{"formula": "La2MgZn2", "sg": "Cmmm", "xc": "r2SCAN", "C44 [GPa]": 20.4, "C55 [GPa]": 22.3, "C66 [GPa]": 33.9}
{"formula": "Cd3STe2", "sg": "P3m1", "xc": "HSE06+D3", "computed bandgap energy [eV]": 1.05}
{"formula": "BN (boron nitride)", "sg": "F-43m", "case": "V_N–H_i", "xc": "HSE06", "remark": "v_N–H_i(-1) can rearrange into a lower defect; v_N–H_i can rearrange into a lower defect; v_N can rearrange into a lower defect", "complex binding energy (n-type limit, EF = Ec, positive means attraction) [eV]": 3.05}
{"formula": "film of Pt(001) on In2O3(110) (bixbyite type)", "xc": "r2SCAN+rVV10", "interfacial distance [Å]": 2.04}
{"formula": "Br3Er2O", "sg": "C2/m", "xc": "r2SCAN+rVV10", "b-axis hole effective mass [m_e]": 3.7}
{"formula": "GeRb4SiTe6", "sg": "P1", "xc": "r2SCAN+rVV10", "average partial charge on rubidium by Bader partitioning [e]": 0.80, "average partial charge on germanium by Bader partitioning [e]": 0.47, "average partial charge on silicon by Bader partitioning [e]": 0.94, "average partial charge on tellurium by Bader partitioning [e]": -0.77}
{"formula": "Hf3In2Se6", "sg": "C2/m", "xc": "r2SCAN+rVV10", "partial DOS of In 5s states at EF per eV and In atom": 0.023, "partial DOS of In 5p states at EF per eV and In atom": 0.19, "partial DOS of Hf 5d states at EF per eV and Hf atom": 0.89, "partial DOS of Se 4p states at EF per eV and Se atom": 0.087}
{"formula": "CrO6VZr", "sg": "P42nm", "xc": "r2SCAN+U", "Curie transition temperature [K]": 39, "magnetic transition temperature from mean-field theory (MFT) [K]": 49, "paramagnetic Curie–Weiss temperature [K]": 49, "magnon bandwidth W [meV]": 14, "magnon stiffness constant D [meV Å²]": 42, "A_exch [pJ/m]": 0.52}